Computed values

Zr3Ti2In3 intermetallic [P6_3/mcm, hexagonal]
functional: DFT-r2SCAN
quadrupole coupling size (Ti): 18.3 MHz
highest NQR line (Ti): 3.91 MHz
field gradient Vzz (In): 10.4 ×10²¹ V/m²
field gradient's asymmetry (In): 0.00
quadrupole coupling size (In): 195 MHz
highest NQR line (In): 32.5 MHz

C13H6HgN4OS2 [C2/c]
functional: r²SCAN+rVV10
quadrupole coupling size (S): 32.8 MHz
highest NQR line (S): 18.8 MHz

Rb2Zr(IO3)6 [R-3, rhombohedral]
functional: DFT-r2SCAN
quadrupole coupling size (Zr): 2.15 MHz
highest NQR line (Zr): 0.646 MHz
field gradient Vzz (I): -57.6 ×10²¹ V/m²
field gradient's asymmetry (I): 0.39
quadrupole coupling size (I): 959 MHz
highest NQR line (I): 280 MHz

HAsO3 [P21/c]
functional: r²SCAN+rVV10
quadrupole coupling size (As): 59.5 MHz
highest NQR line (As): 31.0 MHz

Dy2Ni2Al [Immm]
functional: DFT-r2SCAN
quadrupole coupling size (Al): 6.94 MHz
highest NQR line (Al): 1.95 MHz

Ca8PdIn2 [C2/m]
functional: DFT-r2SCAN
quadrupole coupling size (In): 150 MHz
highest NQR line (In): 24.8 MHz

Na3AsSO3·7H2O [P21]
functional: DFT-r2SCAN
quadrupole coupling size (S): 35.2 MHz
highest NQR line (S): 17.6 MHz

ZnHSe [C2/m]
functional: r²SCAN+rVV10
quadrupole coupling size (H): 0.223 MHz
highest NQR line (H): 0.168 MHz
field gradient Vzz (Se): -3.23 ×10²¹ V/m²
field gradient's asymmetry (Se): 0.03

ScCuSi [P63mc]
functional: DFT-r2SCAN
quadrupole coupling size (Cu): 4.95 MHz
highest NQR line (Cu): 2.48 MHz
field gradient Vzz (Si): 2.36 ×10²¹ V/m²
field gradient's asymmetry (Si): 0.00

C14H32B2MnO18 [P-1, triclinic]
functional: r²SCAN+rVV10
quadrupole coupling size (B): 3.01 MHz
highest NQR line (B): 1.56 MHz

Hf5MnSb2 [I4/mcm]
functional: DFT-r2SCAN
quadrupole coupling size (Sb): 190 MHz
highest NQR line (Sb): 51.6 MHz

WSeS (tungsten sulfoselenide) [P-3m1, trigonal]
functional: r²SCAN+rVV10
quadrupole coupling size (S): 8.14 MHz
highest NQR line (S): 4.07 MHz

MgZrMn4 [F-43m]
functional: DFT-r2SCAN
quadrupole coupling size (Zr): 11.7 MHz
highest NQR line (Zr): 3.50 MHz
field gradient Vzz (Mn): -3.11 ×10²¹ V/m²
field gradient's asymmetry (Mn): 0.72
quadrupole coupling size (Mn): 24.8 MHz
highest NQR line (Mn): 6.89 MHz

potassium titanium vanadium bromide (KTiVBr6) [C2/c, monoclinic]
functional: r²SCAN+U+rVV10
quadrupole coupling size (Ti): 51.9 MHz
highest NQR line (Ti): 11.1 MHz
field gradient Vzz (V): 0.37 ×10²¹ V/m²
field gradient's asymmetry (V): 0.06
quadrupole coupling size (V): 0.460 MHz
highest NQR line (V): 0.099 MHz

cesium calcium neptunium chloride (CsCaNpCl6) [P-31c, trigonal]
functional: r²SCAN+U
quadrupole coupling size (Ca): 0.266 MHz
highest NQR line (Ca): 0.057 MHz
field gradient Vzz (Cl): -2.58 ×10²¹ V/m²
field gradient's asymmetry (Cl): 0.69
quadrupole coupling size (Cl): 5.09 MHz
highest NQR line (Cl): 2.74 MHz

C20H24BrNO3 [P1, triclinic]
functional: r²SCAN+rVV10
quadrupole coupling size (Br): 545 MHz
highest NQR line (Br): 273 MHz